r²SCAN+rVV10 predicts that triclinic C11H11NO4 [P-1] has a nearest-neighbour H–O distance of 0.98 Å, a nearest-neighbour H–N distance of 1.05 Å, a nearest-neighbour C–H distance of 1.08 Å, a nearest-neighbour C–O distance of 1.24 Å, a nearest-neighbour C–N distance of 1.33 Å and a distance between nearest carbon atoms of 1.37 Å.

HSE06 predicts that a substitutional titanium impurity at the tantalum site (Ti_Ta) in monoclinic Ba2LaO6Ta [C2/m] has a trap level Et − Ev (2−/−) of 4.72 eV and a trap depth Ec − Et (2−/−) of 0.38 eV.

r²SCAN, with a whole hole predicts that tetragonal AgInS4Zn2 [I-42m] (element: S, hole: whole) has a first inflection point of the S K-edge with a full core hole of 2471.1 eV, a S K-edge first-peak energy with a full core hole of 2474.1 eV, a X-ray absorption cross section at the first maximum of the sulfur K edge in the full-core-hole approximation of 0.149 Mb and an energy of the strongest S K-edge peak (full core hole) of 2474.1 eV.

r2SCAN gives trigonal AlCo2Ge2 [P-3m1] a nearest-neighbour Co–Ge distance of 2.36 Å and a nearest-neighbour Co–Al distance of 2.44 Å.

r2SCAN predicts that Sc2PSe [R-3m] has a nearest-neighbour Sc–P distance of 2.61 Å and a nearest-neighbour Sc–Se distance of 2.79 Å.

HSE06 + SOC predicts that holes in Sr3Ti2O5F4 [I4/mmm] has a peak thermoelectric power factor per relaxation time at 300 K of 9.1 ×10¹⁰ W/(m K² s), a peak thermoelectric power factor per relaxation time at 600 K of 20 ×10¹⁰ W/(m K² s) and a peak thermoelectric power factor per relaxation time at 900 K of 29 ×10¹⁰ W/(m K² s).

r2SCAN predicts that tetragonal Pt2Rh5 [I4/mmm] has a cell volume per atom of 14.2 A^3/atom.

r²SCAN+rVV10 gives Sn0.66Ga0.23Zr0.11O1.885 glass (remark: a learned potential made the glass) a mass density of 6.212 g/cm^3, a modulus of elasticity in tension of 134.382 GPa, an average cation coordination number of 5.703, a bond length averaged over all bonds of 2.046 Å and a formation energy per atom of -2.007 eV per atom.